Simulation summary

Q: What does r2SCAN meta-GGA give for AlAu2Ga2 in P63/mmc, #194?
A: The interband ε2 at 0.5 eV is 49, the interband ε2 at 0.75 eV is 28, the interband ε2 at 1 eV is 24, the interband ε2 at 1.25 eV is 20, the interband ε2 at 1.5 eV is 16 and the interband ε2 at 2 eV is 18.

Q: What does r2SCAN meta-GGA give for the (10-10) surface plane of O6PtSbSr in P312, #149 (SrO2-terminated, with Pt beneath)?
A: The workfunction is 4.37 eV.

Q: What does r2SCAN on a learned potential's paths give for Al migration by the interstitial mechanism in YbCr2Al20 in Fd-3m (path: the easiest that leads in all three directions)?
A: The migration energy for three-dimensional diffusion is 0.20 eV.

Task: estimate the r2SCAN shifted to the HSE06 gap result for La2O6RhSr in P21/c, #14.
Answer: theoretical energy difference ΔE (absorption onset minus band gap) 0.17 eV, threshold energy for direct absorption of 10 per micrometer 1.93 eV, α_dir(589 nm) 23 per μm and ideal PCE at 0.5 μm absorber thickness (direct transitions only) 13.8 %

Q: What does r2SCAN meta-GGA give for Mo15N16 in Cm?
A: The elastic shear modulus is 191 GPa and the Young's modulus is 478 GPa.

Q: What does r2SCAN+U+rVV10 give for RbTlNiCl6 in P312?
A: The effective hole mass parallel to the ab plane is 5.4 m0.

When In on Ge is measured, the Schottky barrier for electrons is 0.64 eV (300 K, n-type).
Q: What does r2SCAN with HSE06 band edges give for an In contact to Ge(111)?
A: The Schottky barrier Φn is 0.72 eV and the Schottky barrier Φp is -0.06 eV.

Task: estimate the r2SCAN+rVV10 result for Cl6Eu4O in P63mc, #186.
Answer: u_rms of Eu along c at 298 K 0.119 Å, root-mean-square displacement of europium perpendicular to the c axis at 298 K 0.114 Å, u_rms of O along c at 298 K 0.111 Å, root-mean-square displacement of oxygen perpendicular to the c axis at 298 K 0.102 Å, u_rms of Cl along c at 298 K 0.134 Å and root-mean-square displacement of chlorine perpendicular to the c axis at 298 K 0.126 Å